Crystal & Space group & Case & Functional & Computed band gap with spin-orbit coupling [eV] \\
\hline
CdSn$_{0.5}$Si$_{0.5}$P$_2$ & No. 122 & random alloy & HSE06 & 1.89 \\
AlIr$_2$Zn & No. 123 & - & r²SCAN & 0.00 \\
NiCoSb2S2 & P21 & - & r²SCAN & 0.00 \\
Al$_4$CuPt$_3$Th$_2$ & No. 115 & - & r²SCAN & 0.00 \\